First-principles data

According to rigid-ion Morse (force field), Ba3ZrSn2O9 (P4/mmm, no. 123) has a cell volume of 214.6 Å³ and a number of atoms in the cell of 15.

At the DFT-r2SCAN level, Mo4Mn2Al3C3 (C2/c, no. 15) shows a cell volume of 612.5 Å³ and a number of formula units Z of 4.

At the DFT-r2SCAN level, Fe7CdN2 (P4/mmm, no. 123) shows a cell volume (10 atoms) of 115.0 Å³.

According to DFT-PBEsol, Pb3CdSeTe3 (Amm2, no. 38) has a cell volume of 491.1 Å³ and a number of formula units Z of 2.